PBE gives Al5PAs3Sb (Imm2) a cell volume V of 483.9 Å³ and a number of formula units Z of 2.
r²SCAN+rVV10 gives Cd2ZnBe7Te10 (C2) a conventional cell volume of 1002 Å³, a number of formula units Z of 2 and a volume per atom of 25.04 Å³.
HSE06 predicts that Yb (Fm-3m) has a cell volume (4 atoms) of 175.8 Å³ and a volume per atom of 43.94 Å³.
PET-OMat-S (machine-learned potential) predicts that Sr3Fe2PbO9 (P-3m1) has a volume of the unit cell (Z = 1) of 197.1 Å³.
PET-OMat-S+D3(BJ) (machine-learned potential) gives InGaS2 (R3m) a unit cell volume (hexagonal axes) of 285.2 Å³ and a number of formula units Z of 3.
PBEsol gives Li2ZnSi (F-43m) a cell volume (Z = 4) of 213.5 Å³.
SevenNet-l3i5+D3(BJ) (machine-learned potential) gives MgSn3O4 (Cm) (remark: doubtful: it relaxed to a cell whose proportions differ from the given one's by over 8%) a conventional cell volume of 247.4 Å³ and a number of atoms in the cell of 16.
PET-MAD-S 1.6 (machine-learned potential) gives Zr3O (P6322) a conventional cell volume (Z = 2) of 144.1 Å³ and a volume per atom of 18.01 Å³.
r2SCAN gives Na2TcF7 (C2/c) a unit cell volume of 514.4 Å³, a number of atoms in the cell of 40 and a volume per atom of 12.86 Å³.
EAM (force field) predicts that Ni5Al (Pmmn) has a cell volume V (Z = 2) of 139.4 Å³ and a volume per atom of 11.61 Å³.
PBEsol gives Li2MgCl4 (Cmmm) a unit-cell volume (Z = 2) of 268.2 Å³ and a volume per atom of 19.16 Å³.
r2SCAN gives RbFeOsP2 (I-4m2) a unit cell volume (Z = 2) of 204.5 Å³ and a volume per atom of 20.45 Å³.
RPBE gives SrHI3O9 (P21/c) (remark: it relaxed far from the starting structure) a volume of the unit cell of 1014 Å³, a number of formula units Z of 4 and a volume per atom of 18.11 Å³.
r2SCAN predicts that ordered BaPt3As0.5P0.5 (R-3m) has a cell volume V (hexagonal axes) of 628.8 Å³ and a number of atoms in the cell of 30.
r²SCAN+U predicts that Ba6Ni5O15 (R32) has a unit cell volume (hexagonal axes) of 1088 Å³, a number of atoms in the cell of 78 and a volume per atom of 13.95 Å³.
r²SCAN+rVV10 predicts that Sn2GeTe3 (P3m1) has a unit cell volume of 181.7 Å³ and a number of atoms in the cell of 6.
PBEsol predicts that In2GeSiO7 (Cm) has a cell volume (22 atoms) of 274.5 Å³.
MACE-MPA-0 (machine-learned potential) gives ferroelectric lithium metaniobate (R3c) a unit cell volume (hexagonal axes) of 335.4 Å³ and a number of formula units Z of 6.
PET-MAD-S 1.6 (machine-learned potential) gives RbClF (I4/mmm) a conventional cell volume (Z = 4) of 295.8 Å³.
TM gives NiAg2Cu3 (P2/m) (remark: doubtful: the cell isn't fully relaxed) a unit cell volume of 77.85 Å³, a number of atoms in the cell of 6 and a volume per atom of 12.98 Å³.
PET-OMat-S (machine-learned potential) predicts that InGa3P3Sb (P3m1) has a volume of the unit cell of 195.5 Å³ and a number of atoms in the cell of 8.
MACE-MPA-0 (machine-learned potential) predicts that CuAu-ordered Ga2AsSb has a volume of the conventional unit cell of 106.9 Å³, a number of formula units Z of 1 and a volume per atom of 26.72 Å³.
r2SCAN gives Lu6AlGaO12 (R-3) a cell volume (hexagonal axes) of 752.6 Å³, a number of formula units Z of 3 and a volume per atom of 12.54 Å³.
r²SCAN+D3(BJ) gives BaAg2S2 (P-3m1) a cell volume (Z = 1) of 118.9 Å³ and a volume per atom of 23.78 Å³.